First-principles data

crystal, symmetry, theory, result
Ge₃Mo₄V, I4/mcm, DFT (r2SCAN), cell volume 470.3 Å³; number of formula units Z 4
NbO₅Sb, Cmcm, hybrid DFT (HSE06), cell volume 379.7 Å³; number of formula units Z 4
CNV₂, P4/mmm, DFT (LDA), cell volume (Z = 1) 33.63 Å³
AgGaSSe, Pna2₁, DFT-PBE, cell volume 383.2 Å³; number of atoms in the cell 16
W2Mo2Se7Te, P3m1, GFN1-xTB (tight binding), cell volume 230.1 Å³; number of formula units Z 1; volume per atom 19.18 Å³
InS₄Zr₂, P2/m, DFT (r2SCAN), cell volume 180.3 Å³; number of formula units Z 1; volume per atom 25.75 Å³
AgLiO₆Os₂, R32, DFT-PBEsol, "cell volume (hexagonal axes, Z = 3) 316.6 Å³"
AsF₃O₄Sn₃, R3, hybrid DFT (HSE06), "cell volume (hexagonal axes, Z = 3) 635.6 Å³; volume per atom 19.26 Å³"